Simulation summary

* Mn2AsO6 (space group P42/mnm): r2SCAN+U nearest neighbours (As–O) 1.83 Å, nearest neighbours (Mn–O) 1.92 Å
* intermetallic Ni2Cu3Au2 (space group C2/m): r²SCAN nearest neighbours (Ni–Ni) 2.54 Å, nearest neighbours (Cu–Au) 2.60 Å, nearest neighbours (Cu–Cu) 2.60 Å
* rubidium radium fluoride (RbRa4F10) (space group I4/mmm): r²SCAN nearest neighbours (Ra–F) 2.67 Å, nearest neighbours (Rb–F) 2.88 Å
* thallium osmium bromide (Tl5Os2Br12) (space group P-1): r2SCAN+rVV10 nearest neighbours (Os–Os) 2.23 Å, nearest neighbours (Os–Br) 2.44 Å, nearest neighbours (Tl–Br) 3.09 Å